Simulation summary

titanium cadmium aluminum boride (Ti$_2$Cd$_5$Al$_2$B$_2$) (#187) by r2SCAN -> conventional cell volume (Z = 1) 185.0 Å³, volume per atom 16.82 Å³
Ba-Cu-Zn compound BaCuZn$_3$ (#107) by PBEsol -> conventional cell volume 201.6 Å³, number of atoms in the cell 10